First-principles data

BaMg4Ga2Si [P4/mmm] was studied in HSE06, where its cell volume equals 192.6 Å³ and its number of formula units Z equals 1. Within SCAN, HgInAl [F-43m] is found to have a cell volume (12 atoms) of 276.4 Å³ and a volume per atom of 23.04 Å³. Within rVV10, rock-salt CaSe [Fm-3m] is found to have a cell volume (Z = 4) of 211.6 Å³. FeCo4Ga5 [P4/mmm] was studied in r2SCAN (remark: doubtful), where its cell volume equals 118.8 Å³ and its number of formula units Z equals 1. Within r2SCAN+rVV10, Li$_5$Mg [Amm2] is found to have a cell volume (12 atoms) of 249.1 Å³ and a volume per atom of 20.76 Å³. Within r2SCAN, Ga5Al3N8 [P3m1] is found to have a cell volume of 176.7 Å³ and a number of formula units Z of 1. Ba$_8$ZnGa$_2$ [C2/m] was studied in PET-OMat-S (machine-learned potential), where its cell volume (22 atoms) equals 979.8 Å³. InB$_5$N$_4$P$_2$ [Amm2] was studied in rev-vdW-DF2, where its cell volume (24 atoms) equals 303.5 Å³.